Calculated properties

compound & symmetry & method & result \\
\hline
MgNiPd2 & P4/mmm & rVV10 & unit cell volume 58.54 Å³; number of atoms in the cell 4 \\
V4Fe5CoAl2 & I4/mmm & MACE-MPA-0 (machine-learned potential) & cell volume (Z = 2) 285.9 Å³ \\